First-principles data

Calculations on a neutral In vacancy defect (site 2 of 2) in MgIn2GeO6 (#146) (40-atom simulation cell) with r²SCAN yield a total magnetic moment per cell of 3 Bohr magnetons and a maximum local spin moment of 0.656 Bohr magnetons. With GGA-PBEsol, we obtain for a neutral Re vacancy in Ba2ZnReO6 (Fm-3m) (40-atom cell) a total magnetic moment per cell of 0.939 Bohr magnetons and a maximum local spin moment of 0.084 Bohr magnetons. Calculations on a Cl-on-O substitution in TiVO3 (#148) (substituted fraction x = 1/24) with r2SCAN+rVV10 yield a total magnetic moment per cell of 1 Bohr magnetons and a maximum local spin moment of 2.059 Bohr magnetons. Calculations on a Fe-on-Zn substitution in hexagonal ZnTe (#186) (12.5% Fe substitution) with r²SCAN yield a total magnetic moment per cell of 4 Bohr magnetons and a maximum local spin moment of 3.452 Bohr magnetons. Calculations on a Ga-on-Zn substitution (site 3 of 3) in MgCd2Zn3Te6 (#6) (substituted fraction x = 1/12) with DD-r2SCANH (remark: doubtful) yield a total magnetic moment per cell of 1 Bohr magnetons. With GGA-PBEsol, we obtain for an Al-on-Zn substitution (site 2 of 2) in CdZn2S3 (#186) (substituted fraction x = 1/16) (remark: doubtful: the moment doesn't fit the electron count, so bands are partly filled on this k-mesh) a total magnetic moment per cell of 0.520 Bohr magnetons and a maximum local spin moment of 0.024 Bohr magnetons. Calculations on As substituting for S (site 2 of 2) in In2Ga2SSe3 (P1) (1 in 4) with LDA (remark: doubtful) yield a total magnetic moment per cell of 0.000 Bohr magnetons and a maximum local spin moment of 0.000 Bohr magnetons. With LDA, we obtain for an Ir-on-Pt substitution in TiMnPtAl (#216) (substituted fraction x = 1/8) (remark: doubtful: the moment doesn't fit the electron count, so bands are partly filled on this k-mesh) a total magnetic moment per cell of 0.781 Bohr magnetons and a maximum local spin moment of 0.821 Bohr magnetons. With rVV10, we obtain for a Zn-on-Ni substitution in O1-NiO2 (#164) (16.7% Zn substitution) a total magnetic moment per cell of 2 Bohr magnetons and a maximum local spin moment of 0.233 Bohr magnetons. Calculations on a neutral Ga vacancy in Zn3GaAlN4 (Cc) (36-atom cell) with GGA-PBEsol (remark: doubtful: the moment doesn't fit the electron count, so bands are partly filled on this k-mesh) yield a total magnetic moment per cell of 1.623 Bohr magnetons and a maximum local spin moment of 0.394 Bohr magnetons. Calculations on a neutral In vacancy defect (site 4 of 6) in In6AlAs2Sb5 (#8) (42-atom simulation cell) with rev-vdW-DF2 (remark: doubtful: the moment doesn't fit the electron count, so bands are partly filled on this k-mesh) yield a total magnetic moment per cell of 0.591 Bohr magnetons and a maximum local spin moment of 0.100 Bohr magnetons. With GGA-PBEsol, we obtain for a neutral Sc vacancy (6-fold site) in Sc5CuS8 (F-43m) (28-atom cell) (remark: doubtful) a total magnetic moment per cell of 0.312 Bohr magnetons and a maximum local spin moment of 0.058 Bohr magnetons. Calculations on a Zn-on-Ga substitution (site 2 of 2) in Sc3Ga2Al3N8 (#156) (substituted fraction x = 1/6) with DD-r2SCANH (remark: doubtful: the k-mesh, or the interpolation on it, may be too coarse) yield a total magnetic moment per cell of 1 Bohr magnetons. With GGA-PBEsol, we obtain for P substituting for O in MgAl2O4 spinel (Fd-3m) (1 in 32) a total magnetic moment per cell of 1 Bohr magnetons and a maximum local spin moment of 0.403 Bohr magnetons. Calculations on a Ge-on-Si substitution in CrSiTe3 (#148) (substituted fraction x = 1/6) with LDA yield a total magnetic moment per cell of 18 Bohr magnetons and a maximum local spin moment of 3.519 Bohr magnetons. Calculations on a Sb-on-Se substitution in H2VSeO5 (#2) (substituted fraction x = 1/4) with TM yield a total magnetic moment per cell of 2.998 Bohr magnetons and a maximum local spin moment of 0.983 Bohr magnetons. With LDA, we obtain for a neutral Ni-on-As antisite in Rb2NiAs2 (#63) (30-atom simulation cell) a total magnetic moment per cell of 0.994 Bohr magnetons and a maximum local spin moment of 0.309 Bohr magnetons. With r²SCAN, we obtain for a Pb-on-K substitution in K2AuMnBr6 (#2) (substituted fraction x = 1/6) a total magnetic moment per cell of 13 Bohr magnetons and a maximum local spin moment of 4.371 Bohr magnetons. With MS1, we obtain for a Nb-on-Si substitution (site 2 of 2) in alpha-Si3N4 (substituted fraction x = 1/24) a total magnetic moment per cell of 1.001 Bohr magnetons. With LDA, we obtain for a neutral In vacancy defect (site 1 of 4) in In4P3Sb (#1) (32-atom simulation cell) (remark: doubtful: the moment doesn't fit the electron count, so bands are partly filled on this k-mesh) a total magnetic moment per cell of 0.593 Bohr magnetons and a maximum local spin moment of 0.233 Bohr magnetons. Calculations on a neutral Mn interstitial in MgMnTeO6 (P312) (27-atom cell) with PBEsol+SOC (remark: not the ground state) yield a total magnetic moment per cell of 9.993 Bohr magnetons, a maximum local spin moment of 2.572 Bohr magnetons and a highest atom-resolved orbital moment m_L in absolute value of 0.021 Bohr magnetons. Calculations on a P-on-Zn substitution in ilmenite ZnSnO3 (25% P substitution) with GGA-PBEsol yield a total magnetic moment per cell of 0.967 Bohr magnetons and a maximum local spin moment of 0.152 Bohr magnetons. With PBEsol+SOC, we obtain for Sn substituting for Mo in 2H-MoSe2 (P63/mmc) (1 in 8) (remark: doubtful: the moment doesn't fit the electron count, so bands are partly filled on this k-mesh) a total magnetic moment per cell of 1.234 Bohr magnetons, a maximum local spin moment of 0.257 Bohr magnetons and a highest atom-resolved orbital moment m_L in absolute value of 0.022 Bohr magnetons. Calculations on W substituting for Ti (site 1 of 3) in Ti5Co3 (P4/mmm) (1 in 20) with BLYP (remark: doubtful) yield a total magnetic moment per cell of 3.39 Bohr magnetons.